Simulation summary

## MgO2 [Pa-3], (110) surface, ending in O over Mg2O2
r2SCAN results
shift of the outer O atoms toward the vacuum, relative to the slab midplane: -0.28 angstrom

## Mg3RuPd2Sn3 [P-62m], (10-10) face, Mg-terminated, with Pd beneath
r2SCAN results
shift of the outer Mg atoms toward the vacuum, relative to the slab midplane: 0.03 angstrom

## KBi2CuS4 [Cmc21], (110) face, S-terminated, with Bi beneath
r2SCAN results
shift of the outer S atoms toward the vacuum, relative to the slab midplane: 0.01 angstrom

## AlGeTe3 [P-31m], (10-13) face, Te-terminated, with Te, a half-occupied layer of Ge, Te, Al, Te and Te beneath
r2SCAN+rVV10 results
shift of the outer Te atoms toward the vacuum, relative to the slab midplane: -0.18 angstrom

## ThO2 (thorium oxide) [Fm-3m], (110) face, terminated by a half-occupied layer of ThO2, with ThO2 beneath
r2SCAN results
shift of the outer Th atoms toward the vacuum, relative to the slab midplane: -0.23 angstrom
shift of the outer O atoms toward the vacuum, relative to the slab midplane: -0.11 angstrom

## AlV2O4 [I41/amd], (001) face, terminated by a half-occupied layer of V2O4, with Al beneath
r2SCAN results
shift of the outer O atoms toward the vacuum, relative to the slab midplane: 0.20 angstrom
shift of the outer V atoms toward the vacuum, relative to the slab midplane: -0.55 angstrom

## Ti(CO3)2 [P21/c], (011) surface, ending in O (out of CO) over C (out of CO) and O
r2SCAN results
shift of the outer O atoms toward the vacuum, relative to the slab midplane: -0.22 angstrom

## PaP2 (protactinium diphosphide) [P4/nmm], (100) face, terminated by a half-occupied layer of PaP2, with PaP2 beneath
r2SCAN results
shift of the outer Pa atoms toward the vacuum, relative to the slab midplane: -0.40 angstrom

## MgV2O4 [I41/a], (110) surface, ending in half a plane of Mg over V2O4, pattern: 1 of 2 that end so
r2SCAN+U results
shift of the outer Mg atoms toward the vacuum, relative to the slab midplane: -0.88 angstrom

## Th2Zn17-type Y2Co17, (01-12) face, terminated by a half-occupied layer of Co, with YCo beneath
r2SCAN results
shift of the outer Co atoms toward the vacuum, relative to the slab midplane: -0.07 angstrom

## Na2Cu2ZrS4 [C2/m], (010) face, Na2Cu2ZrS4-terminated, with Na2Cu2ZrS4 beneath
r2SCAN results
shift of the outer Na atoms toward the vacuum, relative to the slab midplane: 0.67 angstrom
shift of the outer Cu atoms toward the vacuum, relative to the slab midplane: -0.27 angstrom
shift of the outer Zr atoms toward the vacuum, relative to the slab midplane: -0.35 angstrom

## YRuSi [Pnma], (001) face, Y-terminated, with Si beneath
r2SCAN results
shift of the outer Y atoms toward the vacuum, relative to the slab midplane: -0.03 angstrom

## Sr2RhF8 [C2/m], (010) face, terminated by 2 F, with Sr2RhF4 beneath
r2SCAN results
shift of the outer F atoms toward the vacuum, relative to the slab midplane: -0.09 angstrom

## Sr3Cu2Zn2As4 [P-3m1], (0001) face, Zn-terminated, with As beneath
r2SCAN results
shift of the outer Zn atoms toward the vacuum, relative to the slab midplane: -0.23 angstrom

## Nb2W3Mo2 [R-3m], (10-11) face, Nb-terminated, with Mo beneath
r2SCAN results
shift of the outer Nb atoms toward the vacuum, relative to the slab midplane: -0.21 angstrom

## half-Heusler TiRhSb [F-43m], (110) surface, ending in TiRhSb over TiRhSb
r2SCAN results
shift of the outer Ti atoms toward the vacuum, relative to the slab midplane: -0.18 angstrom
shift of the outer Rh atoms toward the vacuum, relative to the slab midplane: -0.18 angstrom
shift of the outer Sb atoms toward the vacuum, relative to the slab midplane: 0.22 angstrom

## Ba5TeSe4 [Immm], (105) surface, ending in Ba5TeSe4 over Ba5TeSe4
r2SCAN+rVV10 results
shift of the outer Se atoms toward the vacuum, relative to the slab midplane: -0.06 angstrom
shift of the outer Te atoms toward the vacuum, relative to the slab midplane: 0.17 angstrom

## YbGa2Al2 [I4/mmm], (001) surface, ending in half a plane of Al over Ga
r2SCAN results
shift of the outer Al atoms toward the vacuum, relative to the slab midplane: -0.98 angstrom

## ScPtGa2 [Cmcm], (010) face, Sc-terminated, with 2 Ga beneath
r2SCAN results
shift of the outer Sc atoms toward the vacuum, relative to the slab midplane: -0.24 angstrom

## Zn2SiO4 [R-3], (21-31) surface, ending in Zn over Zn and 3 O
r2SCAN results
shift of the outer Zn atoms toward the vacuum, relative to the slab midplane: -0.81 angstrom

## BaPd4B [Pnma], (100) surface, ending in Pd over PdB
r2SCAN results
shift of the outer Pd atoms toward the vacuum, relative to the slab midplane: -0.04 angstrom

## Sc6Sn2O [Fm-3m], (110) face, terminated by a half-occupied layer of Sc, with Sc2Sn2O beneath
r2SCAN results
shift of the outer Sc atoms toward the vacuum, relative to the slab midplane: -0.07 angstrom

## BeGeAsP [I212121], (001) face, terminated by a half-occupied layer of As, with BeGe beneath
r2SCAN results
shift of the outer As atoms toward the vacuum, relative to the slab midplane: 0.04 angstrom

## α-tristrontium phosphate [R-3m], (10-11) face, terminated by a half-occupied layer of Sr, with Sr and O beneath
r2SCAN results
shift of the outer Sr atoms toward the vacuum, relative to the slab midplane: -0.49 angstrom